| Compound | Space group | Functional | Result | measured |
|---|---|---|---|---|
| Nb<sub>3</sub>Mn<sub>2</sub>Fe intermetallic | P4/mmm, No. 123 | r2SCAN | shear modulus 85.4 GPa; Young's modulus 226 GPa; Poisson ratio 0.32; density 8.60 g/cm³; hydrostatic bulk modulus 212 GPa; universal anisotropy index 0.40 | - |
| Ta8InBi | I4mm | r2SCAN+rVV10 | shear modulus 41 GPa; Young's modulus 112 GPa | - |
| titanium vanadium aluminum nitride Ti<sub>3</sub>VAl<sub>2</sub>N<sub>2</sub> | P3m1, No. 156 | r2SCAN | shear modulus 131 GPa; Young's modulus 310 GPa; Poisson ratio 0.18; density 4.51 g/cm³; hydrostatic bulk modulus 163 GPa; universal anisotropy index 0.03 | - |
| Cs3PtO2 | Pnnm | r2SCAN+rVV10 | shear modulus 11.3 GPa; Young's modulus 29.8 GPa; Poisson ratio 0.31; density 6.15 g/cm³; hydrostatic bulk modulus 26.4 GPa; universal anisotropy index 1.2 | - |
| rubidium gold sulfide RbAu<sub>3</sub>S<sub>2</sub> | P-3m1, No. 164 | r2SCAN+rVV10 | shear modulus 7.4 GPa; Young's modulus 19.8 GPa; Poisson ratio 0.34; density 7.77 g/cm³; hydrostatic bulk modulus 19.6 GPa; universal anisotropy index 0.85 | - |
| hafnium copper germanide Hf<sub>15</sub>CuGe<sub>16</sub> | Cm, No. 8 | PBEsol | shear modulus 58 GPa; Young's modulus 152 GPa | - |
| Co<sub>2</sub>Ni<sub>3</sub> intermetallic | I4/mmm, No. 139 | r2SCAN | shear modulus 95.5 GPa; Young's modulus 251 GPa; Poisson ratio 0.31; density 9.22 g/cm³; hydrostatic bulk modulus 223 GPa; universal anisotropy index 3.1 | Co0.4Ni0.6 (alloy, Fm-3m): Young's modulus 199.07 GPa (film, electrodeposited), density 9 g/cm³ (film, electrodeposited) |
| strontium manganese tungsten oxide Sr<sub>3</sub>Mn<sub>2</sub>WO<sub>9</sub> | P-3m1, No. 164 | r2SCAN+U | shear modulus 87.7 GPa; Young's modulus 222 GPa; Poisson ratio 0.27; density 6.33 g/cm³; hydrostatic bulk modulus 159 GPa; universal anisotropy index 0.05 | - |
| yttrium scandium selenide YSc<sub>2</sub>Se<sub>3</sub> | Immm, No. 71 | r2SCAN | shear modulus 41.2 GPa; Young's modulus 107 GPa; Poisson ratio 0.29; density 5.33 g/cm³; hydrostatic bulk modulus 85.5 GPa; universal anisotropy index 2.1 | - |
| Y2Hf2O5S2 | I4/mmm | r2SCAN | shear modulus 58.4 GPa; Young's modulus 154 GPa; Poisson ratio 0.32; density 6.23 g/cm³; hydrostatic bulk modulus 142 GPa; universal anisotropy index 0.73 | - |
| silver zinc indium telluride AgZnInTe<sub>3</sub> | Cm, No. 8 | r2SCAN+rVV10 | shear modulus 16.4 GPa; Young's modulus 44.1 GPa; Poisson ratio 0.34; density 5.88 g/cm³; hydrostatic bulk modulus 46.6 GPa; universal anisotropy index 0.88 | - |
| Tb5S7 | C2/m | r2SCAN+rVV10 | shear modulus 43 GPa; Young's modulus 110 GPa | - |